Calculated properties

r2SCAN+rVV10 gives K2TlCu2Cl7 in I4/mmm a convex hull distance ΔE_hull of 15 meV atom⁻¹, a cohesive energy Ec of 3.18 eV per atom, a density of states at the Fermi energy of 0.21 per eV per atom, a γ_bare of 6.0 mJ/(mol K²), a D_calc of 3.87 g/cm^3 and an E_form (SOC) of -1.360 eV per atom.
DFT-r2SCAN predicts that RhAu5Zn8 in I-4 has a convex hull distance ΔE_hull of 104 meV atom⁻¹, a cohesive energy Ec of 2.62 eV per atom, a density of states at the Fermi energy of 0.31 per eV per atom, a γ_bare of 10.2 mJ/(mol K²), a D_calc of 11.89 g/cm^3 and an E_form (SOC) of -0.175 eV per atom.
DFT-r2SCAN gives monoclinic Zn3Co2Zr2 in #12 a convex hull distance ΔE_hull of 85 meV atom⁻¹, a cohesive energy Ec of 3.83 eV per atom, a density of states at the Fermi energy of 0.53 per eV per atom, a γ_bare of 8.75 mJ/(mol K²) and a D_calc of 7.64 g/cm^3.
DFT-r2SCAN predicts that La3Zn8Ga3 in C2/m has a convex hull distance ΔE_hull of 63 meV atom⁻¹, a cohesive energy Ec of 2.74 eV per atom, a density of states at the Fermi energy of 0.38 per eV per atom, a γ_bare of 12.5 mJ/(mol K²) and a D_calc of 6.96 g/cm^3.
DFT-r2SCAN gives rhombohedral Ru4MgSc3 in #166 a convex hull distance ΔE_hull of 88 meV atom⁻¹, a cohesive energy Ec of 5.24 eV per atom, a density of states at the Fermi energy of 0.86 per eV per atom, a γ_bare of 16.16 mJ/(mol K²) and a D_calc of 7.33 g/cm^3.
DFT-r2SCAN gives orthorhombic InAgSrBa in #38 a convex hull distance ΔE_hull of 75 meV atom⁻¹, a cohesive energy Ec of 2.63 eV per atom, a density of states at the Fermi energy of 0.81 per eV per atom, a γ_bare of 7.64 mJ/(mol K²) and a D_calc of 5.04 g/cm^3.
r2SCAN, quasi-harmonic to first order, at constant pressure, with the electrons' part, if any predicts that monoclinic NbLaO4 in #13 has a heat capacity at constant pressure at 300 K (r2SCAN) of 118.2 J/(mol K).
DFT-r2SCAN gives tetragonal Mg4As2O in #139 a molar heat capacity at constant volume at 50 K of 33.6 J/(mol K), a molar heat capacity at constant volume at 100 K of 87.5 J/(mol K), a molar heat capacity at constant volume at 200 K of 137.2 J/(mol K), a molar heat capacity at constant volume at 298 K of 154.7 J/(mol K), a molar heat capacity at constant volume at 600 K of 169.4 J/(mol K) and a molar heat capacity at constant volume at 1000 K of 172.9 J/(mol K).